Formula	Space group	Theory	Remark	Result
intermetallic CoPdSn2	P-3m1	DFT (LDA)	-	unit-cell volume 69.90 Å³; number of atoms in the cell 4; volume per atom 17.47 Å³
scandium platinum arsenide (ScPtAs)	F-43m	DFT (r2SCAN)	-	volume of the conventional unit cell (Z = 4) 230.9 Å³
intermetallic La2GdPb9	P-3m1	DFT (r2SCAN)	-	unit cell volume 358.0 Å³; number of atoms in the cell 12
aluminum vanadate (AlVO4)	F-43m	r²SCAN-L	-	volume of the unit cell (Z = 4) 505.0 Å³; volume per atom 21.04 Å³
cesium rubidium strontium hydride (CsRbSrH4)	Cmcm	PET-OMat-S (machine-learned potential)	-	cell volume V (28 atoms) 715.9 Å³
strontium zirconium hafnium oxide (Sr2ZrHfO6)	P4mm	r²SCAN+rVV10	-	unit cell volume (10 atoms) 140.3 Å³
lead hafnium titanium sulfide (Pb2HfTiS6)	Pmm2	PET-OMat-S (machine-learned potential)	-	unit-cell volume 255.8 Å³; number of formula units Z 1
indium(I) sulfide (In2S)	P-3m1	PET-OMAD-S (machine-learned potential)	-	volume of the unit cell (Z = 1) 73.65 Å³
vanadium molybdenum titanium nitride (V2MoTiN4)	P-6m2	hybrid DFT (HSE06)	-	volume of the unit cell 72.39 Å³; number of atoms in the cell 8
lanthanum monoxide (LaO)	Fm-3m	MS2	-	cell volume V 134.3 Å³; number of formula units Z 4
TaHfCN	P4/mmm	DFT (PBEsol)	-	volume of the unit cell (Z = 1) 44.65 Å³
rubidium lanthanum beryllium nitride (RbLaBe4N4)	P4/nbm	DFT (r2SCAN)	-	volume of the conventional unit cell (Z = 2) 263.4 Å³; volume per atom 13.17 Å³
scandium oxyorthosilicate (Sc2SiO5)	P21/c	DFT (r2SCAN)	-	unit-cell volume (Z = 4) 354.9 Å³
intermetallic Ti2Ni2Al	P4/mbm	MEAM (force field)	doubtful: it relaxed to a cell whose proportions differ from the given one's by over 8%	conventional cell volume 135.5 Å³; number of atoms in the cell 10
intermetallic Ti3Pb	P63/mmc	DFT (LDA)	-	unit cell volume (Z = 2) 138.4 Å³
Rh2MnGa	Fm-3m	DFT (r2SCAN)	-	cell volume 218.7 Å³; number of formula units Z 4
intermetallic MgCoNiGa	F-43m	DFT (r2SCAN)	-	unit cell volume 201.4 Å³; number of formula units Z 4
WV2Rb2TeO12	C2	r²SCAN+U	-	unit cell volume 515.9 Å³; number of formula units Z 2; volume per atom 14.33 Å³
intermetallic TaNi5	P-62m	DFT (PBEsol)	-	volume of the conventional unit cell (Z = 1) 68.37 Å³; volume per atom 11.40 Å³
α-iron	-	DFT (LDA)	-	cell volume V (2 atoms) 20.79 Å³
TlVCl3	P63/mmc	DFT (r2SCAN)	-	unit cell volume 249.7 Å³; number of formula units Z 2; volume per atom 24.97 Å³
Y2Bi12O26Te6S	Fmm2	r²SCAN+rVV10	-	cell volume V 3217 Å³; number of atoms in the cell 188; volume per atom 17.11 Å³
intermetallic Zr3Ti5Cd4Au4	Pm	DFT (r2SCAN)	-	unit cell volume 303.1 Å³; number of formula units Z 1
Mo3HfC2N2	C2/m	hybrid DFT (HSE06)	-	unit-cell volume (Z = 2) 169.9 Å³
intermetallic TaRe	Pm-3m	DFT (r2SCAN)	-	unit cell volume (2 atoms) 32.36 Å³; volume per atom 16.18 Å³
Cd4STe3	P3m1	HSE12	-	volume of the conventional unit cell 261.2 Å³; number of formula units Z 1
VZrCN	R3m	DFT (PBEsol)	-	unit cell volume (hexagonal axes, Z = 3) 124.6 Å³; volume per atom 10.38 Å³
delafossite AgInO2	R-3m	DFT (PBEsol)	-	cell volume (hexagonal axes) 175.9 Å³; number of formula units Z 3; volume per atom 14.66 Å³
intermetallic ScMg2Rh2	I4/mmm	DFT (r2SCAN)	-	cell volume V (10 atoms) 167.7 Å³
PdCu5	P-62m	HISS	-	volume of the unit cell 75.37 Å³; number of formula units Z 1; volume per atom 12.56 Å³
sodium cerium thorium sulfide (Na3Ce2ThS6)	C2/m	DFT (r2SCAN)	-	unit cell volume (Z = 2) 591.1 Å³; volume per atom 24.63 Å³
tin phosphide (Sn3P4)	P-43m	B3LYP	-	unit cell volume 187.3 Å³; number of formula units Z 1